* SrCaCu$_4$O$_6$ (strontium calcium copper oxide) [Pmm2]: DFT (r2SCAN) density of states N(E) averaged over approximately E$_F$ ± 0.4 eV 0.291 states/eV per atom
* Ta$_3$Nb$_3$W$_2$C$_4$ (tantalum niobium tungsten carbide) [P3m1], point defect B$_{C}$ (next to 3 Nb and 3 W), 1/16 substitution: DFT (PBEsol) density of states N(E) averaged over approximately E$_F$ ± 0.4 eV 0.391 states/eV per atom
* SrMg4La5 [P4/mmm], neutral Mg-on-La antisite (13-fold site), 40-atom cell: DFT (PBEsol) density of states N(E) averaged over approximately E$_F$ ± 0.4 eV 1.146 states/eV per atom
* Ni$_4$Cu$_3$Al$_7$ intermetallic [Amm2], point defect Zn$_{Ni}$ (site 3 of 4), doped with 12.5% zinc: DFT (r2SCAN) density of states N(E) averaged over approximately E$_F$ ± 0.4 eV 0.272 states/eV per atom
* Pt3Al [R-3m]: AM05 density of states N(E) averaged over approximately E$_F$ ± 0.4 eV 0.574 states/eV per atom
* ZrMoSi2C4 [P3m1], P3m1 order with 40% unlike pairs: DFT (PBEsol) (remark: doubtful: the average over energy may be far from the value at the Fermi level itself, and can even change the other way) density of states N(E) averaged over approximately E$_F$ ± 0.4 eV 0.393 states/eV per atom
* arsenic dioxide [Pmna], under 1.5 GPa pressure: rev-vdW-DF2 density of states N(E) averaged over approximately E$_F$ ± 0.4 eV 0.042 states/eV per atom
* Ti$_2$RhCuAl$_8$ intermetallic [P4/mmm]: hybrid DFT (HSE06) density of states N(E) averaged over approximately E$_F$ ± 0.4 eV 0.380 states/eV per atom